DFT results

At the r2SCAN level, a dilute Cu solute in Ta3Si [P42/n] shows a heat of solution of Cu of 0.32 eV, a heat of solution of Cu at saturation of 0.60 eV, a change of volume by one atom of Cu of -0.4 Å³ and an excess of the heat at saturation over that from the element of 0.28 eV.